r²SCAN+rVV10 with HSE06 band edges predicts that Cr(110) on top of YAlO₃(100) has an electron injection barrier of 2.55 eV.

r²SCAN with HSE06 band edges predicts that the Ge(110)–InBi interface (remark: this method failed its lab check) has an electron injection barrier of 0.74 eV and a hole injection barrier of -0.08 eV.

r²SCAN+rVV10 with HSE06 band edges predicts that Re(0001) on top of Ta₂O₅(110) has an electron injection barrier of 1.64 eV.

r²SCAN+rVV10 with HSE06 band edges predicts that Ir(111) on BeO(10−10) (wurtzite structure) has an electron injection barrier of 5.96 eV.

r²SCAN+rVV10 with HSE06 band edges predicts that P-6m2 MoC(11-20) on R-3c AlF3(10-11) (remark: this method failed a lab check: a barrier's change between two metals on one substrate) has an electron injection barrier of 3.31 eV and a hole injection barrier of 7.44 eV.

r²SCAN with HSE06 band edges predicts that ErGa3 on AlN(000-1) (remark: this method failed its lab check; 4f levels left out) has an electron injection barrier of 2.14 eV and a hole injection barrier of 3.47 eV.

r²SCAN+rVV10 with HSE06 band edges gives the Cr₅B₃(001) (I4/mcm)/MgSe(100) (Fm3̄m) interface (remark: this method failed a lab check: a barrier's change between two metals on one substrate) an electron injection barrier of 0.02 eV and a hole injection barrier of 2.51 eV.

r²SCAN+rVV10 with HSE06 band edges gives the Ti₈C₅(0001) (R3̄m)/MgO₂H₂(0001) (P3̄m1) interface (remark: this method failed a lab check: a barrier's change between two metals on one substrate) an electron injection barrier of 1.22 eV and a hole injection barrier of 5.33 eV.

r²SCAN with hybrid band edges gives the amorphous SiO₀.₈N₀.₈–ML WSe₂ interface (remark: a learned potential made the glass; this method failed its lab check) an electron injection barrier of 1.85 eV and a hole injection barrier of 2.815 eV.

r²SCAN+rVV10 with HSE06 band edges gives the Pt₃Ge(101) (I4/mcm)/AgInTe₂(001) (I4̄2d) interface (remark: this method failed a lab check: a barrier's change between two metals on one substrate) an electron injection barrier of 0.38 eV and a hole injection barrier of 0.42 eV.

r²SCAN+rVV10 with HSE06 band edges predicts that the Pd₂Si(0001) (P6̄2m)/MgO₂H₂(0001) (P3̄m1) interface (remark: this method failed a lab check: a barrier's change between two metals on one substrate) has an electron injection barrier of 4.40 eV and a hole injection barrier of 2.14 eV.

r²SCAN+rVV10 with HSE06 band edges predicts that the Zr₃O(0001) (R3̄c)/Ba₅Nb₄O₁₅(0001) (P3̄m1) interface (remark: this method failed a lab check: a barrier's change between two metals on one substrate) has an electron injection barrier of 0.27 eV and a hole injection barrier of 3.83 eV.